1. UH4C8O6 (space group P-1, #2): r²SCAN+rVV10 calculated smallest direct gap including spin–orbit coupling (SOC) 1.96 eV
2. LuHPo (space group P$\bar{6}$m2): r²SCAN calculated smallest direct gap including spin–orbit coupling (SOC) 1.29 eV
3. Tl$_2$HgGeCl$_6$ (space group P$\bar{1}$): r²SCAN+rVV10 calculated smallest direct gap including spin–orbit coupling (SOC) 1.91 eV
4. K3AuTe (space group Cmcm, #63): r²SCAN+rVV10 calculated smallest direct gap including spin–orbit coupling (SOC) 1.84 eV
5. Pb$_2$HgSnBr$_8$ (space group P2/m): r²SCAN+rVV10 calculated smallest direct gap including spin–orbit coupling (SOC) 1.79 eV
6. Rb$_3$ReH$_8$ (space group I$\bar{4}$2m): r²SCAN calculated smallest direct gap including spin–orbit coupling (SOC) 2.56 eV
7. Na$_4$SnSi$_2$Se$_6$ (space group C2): r²SCAN calculated smallest direct gap including spin–orbit coupling (SOC) 2.12 eV
8. Hg$_3$BeTe$_4$ (space group P$\bar{4}$3m): r²SCAN+rVV10 calculated smallest direct gap including spin–orbit coupling (SOC) 0.27 eV